melt-quenched amorphous Si0.95B0.05O1.44N0.36 by r2SCAN+rVV10 (remark: a learned potential made the glass; the cells have voids) -> electronic dielectric constant 2.39, static dielectric constant 4.33